crystal & space group & method & result & experimental value \\
\hline
La₂MnAlO₆ & Pmc2₁, no. 26 & r2SCAN+U & crystallographic density Dx 6.57 g/cc; energy relative to competing phases 13 meV per atom; electronic density of states at the Fermi level N(EF) 0.04 per eV per atom & - \\
PdH & P6₃mc, no. 186 & r2SCAN & crystallographic density Dx 9.97 g/cc; energy relative to competing phases 34 meV per atom; atomization energy per atom 3.27 eV/atom; electronic density of states at the Fermi level N(EF) 0.23 per eV per atom & PdH (Fm-3m): cohesive energy = 3.29 eV per atom \\
Cs₂CuVSe₄ & Fddd, no. 70 & r2SCAN & crystallographic density Dx 4.42 g/cc; energy relative to competing phases -10 meV per atom; atomization energy per atom 3.61 eV/atom & - \\
NaNbO₂F₂ & Pc, no. 7 & r2SCAN & crystallographic density Dx 3.88 g/cc; atomization energy per atom 5.55 eV/atom & - \\
Na2H2S3O10F2 & C2 & r2SCAN+rVV10 & crystallographic density Dx 2.08 g/cc; energy relative to competing phases 27 meV per atom; atomization energy per atom 4.10 eV/atom & - \\
ZnSbO₂Cl & Cmcm, no. 63 & r2SCAN+rVV10 & crystallographic density Dx 3.99 g/cc; energy relative to competing phases 79 meV per atom; atomization energy per atom 3.73 eV/atom & - \\
Li₃GdBr₆ & C2, no. 5 & r2SCAN+rVV10 & crystallographic density Dx 4.22 g/cc; energy relative to competing phases 16 meV per atom; atomization energy per atom 3.68 eV/atom & - \\
NaYTiO₄ & P4/nmm, no. 129 & r2SCAN+rVV10 & crystallographic density Dx 4.19 g/cc; energy relative to competing phases 31 meV per atom; atomization energy per atom 6.41 eV/atom & - \\